Computed values

anatase-structured TiO<sub>2</sub>(001) covered by Rh(001) / r2SCAN+rVV10 (remark: this method failed a lab check: a work of adhesion's change between two substrates) / separation work: 1.81 J m-2 / interfacial work of adhesion (bounded above by 2γ of the metal): 1.81 J m-2 / Young's contact angle: 114 °
Cmce Ga(001) on R-3m PtCoO2(0001) / r2SCAN+rVV10 / ideal work of separation (W<sub>sep</sub>): 4.95 J m-2 / closest atomic contact across the interface: 2.43 angstrom / V<sub>CPD</sub>: -1.04 eV
orthorhombic Sr<sub>2</sub>Ta<sub>2</sub>O<sub>7</sub>(010)/cubic ZnSe(110) stack / r2SCAN+rVV10 / ideal work of separation (W<sub>sep</sub>): 0.79 J m-2 / closest atomic contact across the interface: 2.08 angstrom / interface dipole potential: -1.38 eV
cubic ScPt(110)/tetragonal SnO<sub>2</sub>(100) stack / r2SCAN+rVV10 (remark: this method failed a lab check: work of separation) / ideal work of separation (W<sub>sep</sub>): 3.45 J m-2
F-43m BP(110) on F-43m GaN(110) / r2SCAN+rVV10 / ideal work of separation (W<sub>sep</sub>): 4.13 J m-2 / closest atomic contact across the interface: 1.58 angstrom / interface dipole potential: 1.38 eV
monoclinic Ga<sub>2</sub>Se<sub>3</sub>(010)/cubic Ar(100) stack / r2SCAN+rVV10 / ideal work of separation (W<sub>sep</sub>): 0.09 J m-2 / closest atomic contact across the interface: 3.77 angstrom / interface dipole potential: 0.10 eV
P-6m2 TaN(10-10) on P-3m1 CaZn2P2(0001) / r2SCAN+rVV10 (remark: this method failed a lab check: work of separation) / ideal work of separation (W<sub>sep</sub>): 0.70 J m-2
P21/c LaTaO4(001) on Cmcm La3TaO7(001) / r2SCAN+rVV10 / ideal work of separation (W<sub>sep</sub>): 1.90 J m-2 / closest atomic contact across the interface: 1.93 angstrom / interface dipole potential: 1.10 eV
hexagonal InN(10-10)/hexagonal AlN(10-10) stack / r2SCAN+rVV10 / ideal work of adhesion: 1.92 J m-2 / minimum atom–atom separation across the interface: 1.55 angstrom
cubic NiAl(110)/monoclinic Cu<sub>6</sub>Sn<sub>5</sub>(100) stack / r2SCAN+rVV10 / ideal work of separation (W<sub>sep</sub>): 2.15 J m-2 / closest atomic contact across the interface: 2.39 angstrom / V<sub>CPD</sub>: 0.36 eV
hexagonal Re(10-11)/orthorhombic Ta<sub>3</sub>N<sub>5</sub>(110) stack / r2SCAN+rVV10 (remark: this method failed a lab check: work of separation) / ideal work of separation (W<sub>sep</sub>): 3.02 J m-2
R3m MoS2(0001) on P-6m2 GaSe(0001) / r2SCAN+rVV10 / ideal work of separation (W<sub>sep</sub>): 0.25 J m-2 / closest atomic contact across the interface: 3.52 angstrom / interface dipole potential: 0.09 eV